DFT results

According to r2SCAN, HfWVC2 in R3m has a formation energy from the elements of -0.52 eV per atom.